DFT results

| crystal | space group | theory | solar-weighted absorptance of a planar surface [%] | luminous transmittance in daylight (10 nm film) [%] | plasmonic FOM (−Re ε/Im ε) at 633 nm | R at 633 nm [%] |
|---|---|---|---|---|---|---|
| B1 Fe5 Si2 | I4/mcm, No. 140 | r2SCAN meta-GGA | 44 | 23 | 0.00 | 54 |